Q: What does DFT-r2SCAN give for IrCu3Zn (space group P21/m, monoclinic)?
A: The cell volume V is 125.3 Å³, the number of atoms in the cell is 10 and the volume per atom is 12.53 Å³.

Q: What does r²SCAN+rVV10 give for In2BiS (space group I41/amd, tetragonal)?
A: The cell volume V (16 atoms) is 418.2 Å³ and the volume per atom is 26.14 Å³.